Computed values

formula & space group & theory & result \\
\hline
Sr2ZnN2 & I4/mmm & PET-OMat-S (machine-learned potential) & conventional cell volume (10 atoms) 194.6 Å³ \\
RaBaSiS4 & Pnma & r²SCAN+rVV10 & conventional cell volume 761.9 Å³; number of formula units Z 4 \\
BeCd4Se2Te3 & Cm & vdW-DF3-opt1 & conventional cell volume (20 atoms) 587.1 Å³; volume per atom 29.36 Å³ \\
K2PdO3 & C2/m & HSE06 & conventional cell volume 334.7 Å³; number of atoms in the cell 24 \\
rhombohedral Sb & - & GGA-PBEsol & conventional cell volume (hexagonal axes, 6 atoms) 177.7 Å³; volume per atom 29.62 Å³ \\
GeNb2GaSb2 & P-4m2 & GGA-PBEsol & conventional cell volume (6 atoms) 112.1 Å³ \\
NbWMo2 & Pm & GGA-PBEsol & conventional cell volume (8 atoms) 127.1 Å³ \\
Er2LuC2 & P-3m1 & r²SCAN & conventional cell volume 98.60 Å³; number of atoms in the cell 5; volume per atom 19.72 Å³ \\
TiSnO4 & Cmmm & PBE0 & conventional cell volume (12 atoms) 133.8 Å³ \\
Sn6GeSi9 & R3m & GGA-PBE & conventional cell volume (hexagonal axes) 1252 Å³; number of formula units Z 3; volume per atom 26.09 Å³ \\
Y6IrO12 & R-3 & r²SCAN & conventional cell volume (hexagonal axes) 770.2 Å³; number of formula units Z 3 \\
V9Te8 & P1 & r²SCAN & conventional cell volume 391.9 Å³; number of atoms in the cell 17 \\
Sc2O3 & R-3c & AM05 & conventional cell volume (hexagonal axes) 347.5 Å³; number of atoms in the cell 30 \\
MgZnO2 & I4_1/amd & SevenNet-l3i5 (machine-learned potential) & conventional cell volume 159.0 Å³; number of atoms in the cell 16 \\
K4CaZnO4 & I222 & r²SCAN & conventional cell volume (20 atoms) 362.8 Å³ \\
LaSBr & Pbca & r²SCAN & conventional cell volume 715.7 Å³; number of formula units Z 8 \\
FePt3Co2 & Pmmm & MACE-MPA-0 (machine-learned potential) & conventional cell volume 164.6 Å³; number of formula units Z 2; volume per atom 13.71 Å³ \\
Ge2Sb2Te5 & Cm & PET-MAD-S 1.6 (machine-learned potential) & conventional cell volume 573.2 Å³; number of formula units Z 2; volume per atom 31.84 Å³ \\
3C-GeC & - & GGA-PBE & conventional cell volume 98.39 Å³; number of atoms in the cell 8; volume per atom 12.30 Å³ \\
TaB17N18 & Cm & HSE06+D3 & conventional cell volume 655.2 Å³; number of atoms in the cell 72 \\
TiW2Ta2 & Cm & GGA-PBE & conventional cell volume 170.1 Å³; number of formula units Z 2 \\
HfC & Immm & GGA-PBEsol & conventional cell volume (Z = 2) 48.83 Å³ \\
PtSiSb & P2_13 & GGA-PBE & conventional cell volume (Z = 4) 240.4 Å³; volume per atom 20.03 Å³ \\
V3W3Sb2 & R32 & SevenNet-l3i5 (machine-learned potential) & conventional cell volume (hexagonal axes) 382.4 Å³; number of formula units Z 3; volume per atom 15.94 Å³ \\
Mg4Ta6Mo6InGeC9 & P1 & r²SCAN & conventional cell volume (27 atoms) 372.9 Å³ \\
Ta2Ag & I4/mmm & LAK & conventional cell volume (6 atoms) 112.7 Å³; volume per atom 18.79 Å³ \\
A15 V3Sn & Pm-3n & GGA-PBEsol & conventional cell volume 117.7 Å³; number of atoms in the cell 8 \\
Mn3AlC & Pm-3m & GGA-PBEsol & conventional cell volume 53.05 Å³; number of atoms in the cell 5; volume per atom 10.61 Å³ \\
AsF3 & Ama2 & r²SCAN+D3(BJ) & conventional cell volume (Z = 4) 253.3 Å³ \\
GeSnO4 & P-6m2 & GGA-PBEsol & conventional cell volume 295.7 Å³; number of formula units Z 2 \\
La3AsS3 & P2221 & r²SCAN+rVV10 & conventional cell volume (Z = 4) 688.2 Å³; volume per atom 24.58 Å³ \\
Ti3Pt2CoAl3 & P-62m & MACE-MPA-0 (machine-learned potential) & conventional cell volume (9 atoms) 137.4 Å³; volume per atom 15.26 Å³ \\